DFT results

| crystal | symmetry | method | result |
|---|---|---|---|
| Y4AgGa3 | P4/mmm | DFT-r2SCAN | energy above the convex hull 69 meV/atom; E_coh per atom 4.07 eV per atom; D(EF) 0.51 per eV per atom; unenhanced Sommerfeld coefficient γ 9.52 mJ/(mol K²); density 6.05 g/cm^3 |
| TaRu2Pt | P4/mmm | DFT-r2SCAN | energy above the convex hull 0.0 meV/atom; E_coh per atom 7.06 eV per atom; D(EF) 0.70 per eV per atom; unenhanced Sommerfeld coefficient γ 6.60 mJ/(mol K²); density 16.27 g/cm^3; ΔEf with SOC -0.501 eV per atom |